DFT results

TmNiGa(001) in Pnma, outermost layer Tm, subsurface Ni; DFT (r2SCAN); mean in-plane tensile surface stress 1.9 N/m
C7H14AgF3O3S4Si(10-1) in P21, outermost layer F, subsurface 2 H (out of H4F), a half layer of H2C4O2, O, H2F (out of H4F), SF, S, C and 2 H; r2SCAN+rVV10; mean in-plane tensile surface stress 0.0 N/m